DFT results

We ran DFT (r2SCAN) on Li2CaSi (space group Pmmn) and found that its formation energy is -0.39 eV/atom.

When CuTeSe4 (space group P2/c) is calculated with r²SCAN+rVV10, the mean net atomic charge of Cu from Bader analysis is 0.44 e, the mean net atomic charge of Te from Bader analysis is 0.52 e and the mean net atomic charge of Se from Bader analysis is -0.24 e.

When sigma-phase Ta2Al is calculated with r²SCAN-L, the formation energy is -0.28 eV/atom. When Ta2Al (P42/mnm) is measured, the formation enthalpy is -34.2 kJ/mol (298 K, Knudsen effusion mass spectrometry).

When Ti2VC2 (space group Cmcm) is calculated with DFT (r2SCAN), the size of the V NMR quadrupolar coupling C_Q is 5.72 MHz and the highest NQR transition frequency for V is 1.21 MHz.

We ran DFT (r2SCAN) on BaCuGaF6 (space group C2) and found that its modulus of hydrostatic compression is 47.9 GPa.

We ran r²SCAN+rVV10 on PaHIBr (space group R3m) and found that its number of 6d electrons per protactinium atom in filled states is 2.3, its centre of gravity of the occupied Pa 6d states with respect to the Fermi energy is -5.01 eV, its number of 5f electrons per protactinium atom in filled states is 2.0, its centre of gravity of the occupied Pa 5f states with respect to the Fermi energy is -1.02 eV, its number of 1s electrons per hydrogen atom in filled states is 1.0 and its centre of gravity of the occupied H 1s states with respect to the Fermi energy is -5.37 eV.

We ran DFT (r2SCAN) on AgCu2PSe4 (space group Pmn21) and found that its V/N is 21.8 Å^3/atom.

We ran r²SCAN+rVV10 shifted to the HSE06 gap on C11H21NO4 (space group P21) and found that its direct-transition absorption onset at α = 1 × 10⁴ cm⁻¹ is 6.71 eV, its calculated E_onset − E_g is 0.04 eV, its direct-transition absorption onset at α = 10 × 10⁴ cm⁻¹ is 6.86 eV, its direct contribution to the absorption coefficient at 589 nm is 0.00 per μm and its maximum theoretical PV efficiency for a 0.5-micrometer-thick absorber (direct absorption only) is 0.0 %.

When AuGa2 (space group Fm-3m) is calculated with DFT (r2SCAN), the critical temperature for superconductivity with Coulomb parameter μ* = 0.10 is 1.7 K and the critical temperature for superconductivity with Coulomb parameter μ* = 0.16 is 0.66 K.

We ran r²SCAN+D3(BJ) on a freestanding sheet of ZnBi2F12 (space group P-1) (2 layers) and found that its cleavage energy is 0.28 J/m^2.

We ran hybrid DFT (HSE06) on GeSiO3 (space group R-3) and found that its V/N is 13.5 Å^3/atom.

When CuMnIn2Te4 (space group I-42m) (at 300 K) is calculated with r²SCAN+rVV10, the cubic anharmonic force as a percentage of the harmonic force at classical thermal displacements is 26, the percentage share of four-phonon interactions in the scattering of heat-conducting phonons is 16 and the Wigner coherence term as a percentage of total κ_L is 6.

When RbMnVO4 (space group P63) is calculated with r²SCAN+rVV10, the V/N is 17.0 Å^3/atom.

When the 119Sn Mössbauer spectrum of AgSnP2Se6 (space group C2) is calculated with r²SCAN+rVV10, the Sn Mössbauer isomer shift with respect to CaSnO3 or SnO2 is 2.99 mm/s, the Sn quadrupole splitting is 0.10 mm/s, the principal component of the electric field gradient at the tin site is -1.10 ×10²¹ V/m² and the EFG asymmetry parameter η at the Sn site is 0.77.

When Pd5Pt2Al (space group Pbam) is calculated with DFT (r2SCAN), the density of states at the Fermi energy including spin-orbit interaction is 1.02 per eV per atom.

When a neutral Al vacancy in In3AlSb4 (space group I-42m) (Al-rich) is calculated with r²SCAN+rVV10, the formation energy of the unrelaxed defect is 3.20 eV.

When delafossite CuInO2 (space group R-3m) is calculated with DFT (r2SCAN), the maximum phonon frequency is 723 1/cm, the highest long-wavelength LO phonon frequency ω_LO is 715 1/cm, the centroid of the phonon DOS is 311 1/cm, the Debye temperature from the mean lattice vibrational frequency is 598 K, the width of the largest phonon bandgap is 101 1/cm and the zero-point energy (ZPE) is 57.9 meV/atom.

When TiTa2Sn (space group P4/mmm) is calculated with DFT (r2SCAN), the V/N is 18.3 Å^3/atom.

When Mg30ZnAlO32 (space group P4/mmm) is calculated with DFT (r2SCAN), the size of the Al NMR quadrupolar coupling C_Q is 9.37 MHz and the highest NQR transition frequency for Al is 2.81 MHz.

When Cs2LuGaO4 (space group P1) is calculated with DFT (r2SCAN), the D_calc is 5.46 g/cm^3, the energy relative to competing phases is 34 meV/atom and the atomization energy per atom is 4.90 eV/atom.

We ran DFT (PBEsol) on Cu3Pd3In2SnSb (space group Pm) (+0.5% biaxial strain in the (001) plane) and found that its V/N is 17.7 Å^3/atom.

When La6RhPt5 (space group C2/m) is calculated with DFT (r2SCAN), the La 5d PDOS at E_F (states/eV/La atom) is 0.54, the La 4f PDOS at E_F (states/eV/La atom) is 0.068, the Rh 4d PDOS at E_F (states/eV/Rh atom) is 0.098 and the Pt 5d PDOS at E_F (states/eV/Pt atom) is 0.051.

When NbTa2SiC4 (space group P3m1) is calculated with hybrid DFT (HSE06), the calculated band-gap energy is 0.00 eV.

We ran DFT (r2SCAN) on the W2B/InGaP2 (001) interface and found that its specific interfacial energy is 1.27 J/m^2.